First-principles data

[r²SCAN] Ba3Ag4Al2 in C2/m: interband contribution to ε2 at 3 eV = 5.7, interband contribution to ε2 at 5 eV = 4.4
[r²SCAN] CuMg2InS4 in I-42m: F_vib including zero-point energy at 50 K = 40 meV atom⁻¹, F_vib including zero-point energy at 100 K = 37 meV atom⁻¹, F_vib including zero-point energy at 200 K = 21 meV atom⁻¹, F_vib including zero-point energy at 298 K = -5 meV atom⁻¹, F_vib including zero-point energy at 600 K = -124 meV atom⁻¹, F_vib including zero-point energy at 1000 K = -342 meV atom⁻¹
[r2SCAN+D3(BJ)-ATM] LuH2O2Cl in P21/m, neutral Cl vacancy, 24-atom cell: total magnetic moment per cell = 1 μ_B, largest on-site spin moment = 0.056 μ_B
[OFR2] CaLaPt4 in F-43m, nickel atom occupying a platinum lattice site (Ni_Pt), 1 in 16: average DOS within approximately ±0.4 eV of the Fermi level = 0.600 states/eV per atom
[r²SCAN] Pt6Cu2Zn in Fmmm: E_form = -0.2 eV per atom
[r2SCAN+rVV10] La2Hf2O7(110) on a LaP(100) substrate: ideal work of separation = 0.65 J/m2, shortest nearest-neighbor distance across the interface = 2.31 Å, interfacial dipole shift = -0.34 eV
[r²SCAN] YScTeSe in R3m: E_form = -1.7 eV per atom
[r²SCAN] Ni9Ge2S2 in I-4m2: EFG Vzz (Ge) = -0.94 ×10²¹ V/m², electric field gradient asymmetry η at the germanium nucleus = 0.41, Ge NQCC (absolute value) = 4.47 MHz, highest zero-field quadrupole resonance frequency of the Ge nuclei = 0.735 MHz, EFG Vzz (S) = -2.35 ×10²¹ V/m², electric field gradient asymmetry η at the sulfur nucleus = 0.38
[r2SCAN+rVV10] P213 RhSi(110) on Im-3 CoSb3(110): shortest nearest-neighbor distance across the interface = 2.22 Å
[HSE06 + SOC] interface of Ga0.75In0.25As with AlP0.125As0.875 grown on GaAs(001): ΔEc (AlP0.125As0.875 relative to Ga0.75In0.25As) = 0.296 eV, ΔEv (Ga0.75In0.25As relative to AlP0.125As0.875) = 0.728 eV, theoretical energy gap of Ga0.75In0.25As = 0.950 eV, theoretical energy gap of AlP0.125As0.875 = 1.974 eV
[r²SCAN] MnCoGe2 in P2_1: maximum local magnetic moment = 2.74 μ_B, magnetization = 0.00 T, magnitude of the spin polarisation of the Fermi-level density of states = 0.00 %, FM stabilisation energy against the most favourable competing order = -17 meV per magnetic atom
[r2SCAN+rVV10] TeO2 in P-1, at 300 K: κ_lat = 2.5 W m-1 K-1, monoisotopic lattice thermal conductivity = 2.5 W m-1 K-1, polycrystalline lattice thermal conductivity (100 nm grain size) = 2.0 W m-1 K-1, lattice thermal diffusivity αL = 1.2 mm²/s, constant-volume volumetric heat capacity ρc_v = 2.18 MJ/(m³ K), anharmonic phonon line width in % of frequency (heat-capacity-weighted average) = 3.4; vs experiment: TeO2 (paratellurite, P41212): thermal conductivity = 3 W/(m K) (single crystal)
[r²SCAN] NiPt2Sn4 in C2/m: E_form = -0.4 eV per atom
[r²SCAN] Gd2GeB2O8 in Pbcn, at 600 K: 50% quantile of the κL-weighted phonon frequency distribution for a 100 nm grain size = 75 cm-1, 90% quantile of the κL-weighted phonon frequency distribution for a 100 nm grain size = 493 cm-1
[SevenNet-l3i5+D3(BJ) (machine-learned potential)] cadmium orthosilicate in C2/m: lowest zone-center optical phonon frequency (negative if imaginary) = 67.79 cm-1
[HSE06 with spin-orbit coupling where it matters, averaged at 300 K, over all directions] Hg2GeSe4 in I-4, carriers: holes: direction-averaged hole mass from HSE06 = 0.654 m_e
[HSE06] polar orthorhombic zirconium oxide, molybdenum atom occupying a zirconium lattice site (Mo_Zr): no-phonon line energy for electron trapping by the defect in charge state +1 = 2.93 eV, relaxation energy for electron capture in charge state +1 = 1.01 eV, average vibrational quantum for electron capture by a centre of charge +1 = 79 meV, Huang–Rhys factor (lower bound) for electron capture in the +1 charge state = 12.9, classical barrier for electron capture by multiphonon emission at a center of charge +1 = 0.91 eV, Eem (radiative e⁻ capture, initial charge +1) = 1.92 eV
[r²SCAN] Sr2CuN2 in I4/mmm: K0 = 75 GPa
[PET-OMat-S (machine-learned potential)] La2Ir2Ni in Immm, +4.5% biaxial strain in the (001) plane: mean atomic volume = 22 A^3/atom
[HSE06 + SOC] BaCaMgTe3 in Cmcm, electrons: Seebeck coefficient at 900 K and a carrier concentration of 1e+18 cm⁻³ = -534 uV/K, Seebeck coefficient at 900 K and a carrier concentration of 1e+19 cm⁻³ = -338 uV/K, Seebeck coefficient at 900 K and a carrier concentration of 1e+20 cm⁻³ = -157 uV/K
[SevenNet-0 (machine-learned potential)] Ag2HgSnS2Se2 in Fmm2: K0 = 43 GPa
[r²SCAN] FePtSb4 in P2/m, (101) surface: WF = 4.6 eV
[r2SCAN shifted to the HSE06 gap] RbCdGaF6 in Imma: zero-frequency electronic refractive index = 1.46, electronic dielectric constant = 2.12, optical constant n at 589 nm = 1.46, long-wavelength refractive-index anisotropy = 0.005, Δn at 589 nm = 0.005, Abbe coefficient = 84
[r2SCAN with HSE06 band edges] Y3O4Br in Cmcm, carbon atom occupying an oxygen lattice site (C_O), site 8f at 0 0.27 0.09, in the growth that favours it most (remark: further charges may be stable): formation energy at the VBM for charge state -2 = 11.38 eV
[PBEsol] Ti2Al5 in P-1, neutral aluminum-site vacancy (V_Al) (site 1 of 3), 28-atom cell, Al-rich: E_form = 1.8 eV
[HSE06+D3] BiSbSe2Te in R-3m: mean atomic volume = 30 A^3/atom
[r²SCAN] Nb3Cr in R-3m: fractional change in magnetic moment per fractional change in volume = 3.25, B = 144 GPa
[r²SCAN] Ni2InAl in P4/mmm (remark: metallic, and in good metals electrons carry most of the heat): bulk-to-shear modulus ratio = 2.44, longitudinal sound velocity vL = 5.42 km/s, shear wave velocity = 2.79 km/s, mean acoustic wave velocity = 3.12 km/s, Debye temperature TD = 391 K, κL,min = 1.1 W m-1 K-1
[PBEsol] SrCaO2 in P-3m1, P-3m1 order with 25% unlike pairs: mean atomic volume = 15 A^3/atom
[PET-OMat-S (machine-learned potential)] In2Tl2Al3Sb7 in R3m (remark: without LO-TO splitting): top zone-centre optical mode = 302 cm-1
[HSE12s] SrCa3Rh2Ag2N2 in Fmmm: theoretical bandgap = 0.0 eV
[r²SCAN] ScPd6Sn2 in P-62m, (10-10) surface, 12.9 Å film: ⟨dNN⟩ = 2.659 Å, film thickness (nucleus to nucleus) = 10.88 Å, shortest interatomic distance = 2.604 Å